Calculated properties

SnNiZr (P6_3mc) by r²SCAN -> number of electrons in occupied 5p states per Sn atom 3.2, EF-referenced center of mass of the occupied Sn 5p partial DOS -3.22 eV
Ni2Zr3 (Immm) by r²SCAN -> number of electrons in occupied 4d states per Zr atom 3.2, EF-referenced center of mass of the occupied Zr 4d partial DOS -1.89 eV, number of electrons in occupied 3d states per Ni atom 8.8, EF-referenced center of mass of the occupied Ni 3d partial DOS -2.52 eV
ReNbCe2N6 (P2_1/c) by r²SCAN -> number of electrons in occupied 5d states per Ce atom 1.5, EF-referenced center of mass of the occupied Ce 5d partial DOS -4.24 eV, number of electrons in occupied 4f states per Ce atom 1.0, EF-referenced center of mass of the occupied Ce 4f partial DOS -1.79 eV, number of electrons in occupied 4d states per Nb atom 2.9, EF-referenced center of mass of the occupied Nb 4d partial DOS -4.43 eV
CoFe4SiB2 (I4/mcm) by r²SCAN -> number of electrons in occupied 2p states per B atom 2.8, EF-referenced center of mass of the occupied B 2p partial DOS -5.02 eV
ThSb2 (P4/nmm) by r2SCAN+rVV10 -> number of electrons in occupied 6d states per Th atom 2.7, number of electrons in occupied 5f states per Th atom 0.5, EF-referenced center of mass of the occupied Th 5f partial DOS -1.27 eV, number of electrons in occupied 5s states per Sb atom 1.6, EF-referenced center of mass of the occupied Sb 5s partial DOS -8.96 eV, number of electrons in occupied 5p states per Sb atom 3.4
CaLa2Mg3 (P4/mmm) by r²SCAN -> number of electrons in occupied 5d states per La atom 2.8, EF-referenced center of mass of the occupied La 5d partial DOS -1.12 eV, number of electrons in occupied 4f states per La atom 0.1, EF-referenced center of mass of the occupied La 4f partial DOS -0.62 eV
Ag5CsF8 (C2/m) by r²SCAN -> number of electrons in occupied 5p states per Cs atom 6.0, EF-referenced center of mass of the occupied Cs 5p partial DOS -7.06 eV, number of electrons in occupied 4d states per Ag atom 9.7, EF-referenced center of mass of the occupied Ag 4d partial DOS -1.98 eV, number of electrons in occupied 2p states per F atom 5.7, EF-referenced center of mass of the occupied F 2p partial DOS -3.87 eV
SrMgSn (P-62m) by r²SCAN -> number of electrons in occupied 5s states per Sn atom 1.7, EF-referenced center of mass of the occupied Sn 5s partial DOS -7.30 eV, number of electrons in occupied 5p states per Sn atom 4.4, EF-referenced center of mass of the occupied Sn 5p partial DOS -1.79 eV
MgB12 (Fm-3m) by r²SCAN -> number of electrons in occupied 2p states per B atom 2.4, occupied B 2p band centre relative to the VBM -4.62 eV
ZrAu4In (Cmmm) by r²SCAN -> number of electrons in occupied 5p states per In atom 2.5, EF-referenced center of mass of the occupied In 5p partial DOS -4.47 eV
K2AgU3Se8 (Cm) by r2SCAN+rVV10 -> number of electrons in occupied 3p states per K atom 6.0, EF-referenced center of mass of the occupied K 3p partial DOS -13.98 eV, number of electrons in occupied 4d states per Ag atom 9.8, EF-referenced center of mass of the occupied Ag 4d partial DOS -3.53 eV, number of electrons in occupied 6d states per U atom 2.4, number of electrons in occupied 5f states per U atom 2.9
Sb2O3 (C2/m) by r2SCAN+rVV10 -> number of electrons in occupied 5s states per Sb atom 1.5, occupied Sb 5s band centre relative to the VBM -6.04 eV, number of electrons in occupied 5p states per Sb atom 1.6, occupied Sb 5p band centre relative to the VBM -3.38 eV, number of electrons in occupied 2p states per O atom 5.0, occupied O 2p band centre relative to the VBM -3.16 eV